DFT results

- A-type La₂O₃, C-for-O substitution (CO): r²SCAN transition level above valence band (0/-1) 2.29 eV, transition level above valence band (-1/-2) 2.95 eV
- trigonal Sc₇LiB₈O₄ (P3̄m1, #164), spin-orbit: if heavy: phonons alone in r2SCAN, at 300 K phonon-limited resistivity at 300 K 47.29 μΩ cm, mean free path of electrons at 300 K in r2SCAN, with any correction for spin-orbit coupling 5.8 nm
- tetragonal TcCs₂I₂Br₄ (I4/mmm, #139): r2SCAN+rVV10 mean electron mass 5.70 electron masses
- monoclinic BiErCl₆ (C2, #5): r2SCAN+rVV10 (remark: 4f levels left out) energy above hull 18 meV/atom, density 4.08 g/cm³, formation energy with spin-orbit coupling -1.897 eV/atom
- tetragonal Pt₅Pd₂Cr (I4/mmm, #139): r²SCAN net moment 0.00 μB per atom
- hexagonal SrB₃F₁₂ (P6₃/m, #176): r²SCAN mean phonon frequency 391 cm-1, Debye temperature of the mean phonon frequency 750 K, widest phonon gap 260 cm-1, zero point energy 72.7 meV/atom, isochoric specific heat at 298 K 0.827 J/(g K)
- tetragonal CuPd₃Ca₂As₄ (P4̄m2, #115): r²SCAN interband ε2 (0.5 eV) 73, interband ε2 (0.75 eV) 53, interband ε2 (1 eV) 36, interband ε2 (1.25 eV) 24, interband ε2 (1.5 eV) 18, interband ε2 (2 eV) 7.1
- NbGa₃(101) [I4/mmm]/Ca₃SnO(100) [Pm3̄m]: r2SCAN+rVV10 shortest distance across 2.00 Å, interface dipole 2.48 eV
- monoclinic V₂Ti₂C₃ (C2/m, #12): GFN1-xTB (tight binding) volume 10.0 Å³ per atom
- orthorhombic C₅H₁₀ClNO (P2₁2₁2₁, #19): HSE06 calculated least direct gap 5.95 eV, calculated band gap with spin-orbit coupling 5.88 eV
- trigonal Cu₂MgBaP₂ (P3̄m1, #164), +1% biaxial strain in the (11-20) plane: PBEsol lowest optical phonon at the zone centre (negative if imaginary) 79.56 cm⁻¹
- tetragonal Sn₇Mn₄Tm₄ (I4/mmm, #139): r²SCAN resistivity times mean free path along worst axis 73.1 ×10⁻¹⁶ Ω m²
- CoCr2Se4 (Fd-3m): r²SCAN net moment 0.43 μB per atom
- V2MnIr3 (Cmmm): r²SCAN interband ε2 (0.5 eV) 63, interband ε2 (0.75 eV) 45, interband ε2 (1 eV) 40, interband ε2 (1.25 eV) 37, interband ε2 (1.5 eV) 38, interband ε2 (2 eV) 41
- cubic TaCrRa₂O₆ (Fm3̄m, #225): r2SCAN+U mean electron mass 0.82 electron masses
- rhombohedral GaTa₂C (R3m, #160): PBEsol energy of formation -0.59 eV per atom
- orthorhombic Pd₂NiTe₂ (Ibam, #72): r²SCAN elastic constant (C11) 143 GPa, elastic constant (C12) 69.3 GPa, elastic constant (C13) 78.5 GPa, elastic constant (C22) 103 GPa, elastic constant (C23) 98.4 GPa, elastic constant (C33) 182 GPa
- monoclinic MgCu₂SiSe₂S₂ (C2, #5): HSE06+D3 energy of formation -0.75 eV per atom
- rhombohedral LiKSiB₃ (R3̄m, #166): r2SCAN+rVV10 energy of formation -0.17 eV per atom
- Zr3S4Te2 (P-3m1): LDA density of states within about 0.2 eV of the Fermi level 0.277 states/eV per atom
- monoclinic CdMg₅O₆ (C2/m, #12), O vacancy defect (VO), site 8j at 0.24 0.18 0.24, in the growth that favours it most: r2SCAN with HSE06 band edges (remark: further charges may be stable) formation energy with Fermi level at valence band top (charge +2) -1.75 eV, formation energy with Fermi level at valence band top (charge +1) 0.48 eV, formation energy with Fermi level at valence band top (charge 0) 3.20 eV
- TiNiRuGa (F-43m): r²SCAN nearest neighbours (Ni–Ga) 2.58 Å, nearest neighbours (Ti–Ni) 2.58 Å, nearest neighbours (Ti–Ru) 2.58 Å
- tetragonal Zn₄Rh₅Hf (P4/mmm, #123): r²SCAN nearest neighbours (Rh–Zn) 2.58 Å, nearest neighbours (Hf–Rh) 2.71 Å
- orthorhombic GeSb₂Te₄ (Pbam, #55): HSE06 calculated least direct gap 0.54 eV, calculated band gap with spin-orbit coupling 0.38 eV, calculated least direct gap with spin-orbit coupling 0.56 eV
- hexagonal Ir₃Nb (P6₃/mmc, #194): r²SCAN resistivity at 300 K 8.7 μΩ cm
- SrCaF4 (R-3m), Li on Sr's site: r2SCAN with HSE06 band edges (remark: further charges may be stable) zero phonon line (electron capture at charge 0) 6.03 eV, relaxation energy (electron capture at charge 0) 3.27 eV, mean phonon energy (electron capture at charge 0) 39 meV, lower bound on the Huang Rhys factor (electron capture at charge 0) 84.1, classical barrier to nonradiative capture (electron capture at charge 0) 0.58 eV, emission peak if radiative (electron capture at charge 0) 2.76 eV
- tetragonal Al₄Au₃TiLa₂ (P4̄m2, #115): r²SCAN quadrupole coupling size (Ti) 16.9 MHz, highest NQR line (Ti) 3.62 MHz
- orthorhombic KFr₃Cl₄ (Cmmm, #65): r2SCAN+rVV10 energy above hull 60 meV/atom, density 4.33 g/cm³, formation energy with spin-orbit coupling -2.213 eV/atom
- chalcopyrite ZnSnP2 (I-42d), +3% uniaxial strain along [110], other dimensions held: r²SCAN mean distance to the nearest neighbour 2.429 Å, shortest distance from Zn to its first shell of neighbours 2.395 Å, longest distance from Zn to its first shell of neighbours 2.422 Å
- tetragonal In₄CsBr₅ (I4/mmm, #139): r2SCAN+rVV10 distance to the next valence band 0.29 eV
- cubic VNa₆H₈ (Fm3̄m, #225): r²SCAN mean electron mass 0.96 electron masses
- rutile PbO₂, Sc-for-Pb substitution (ScPb), 1 in 8: LDA+U (remark: doubtful) net spin moment of the cell 0.012 μB, largest spin moment on one atom 0.002 μB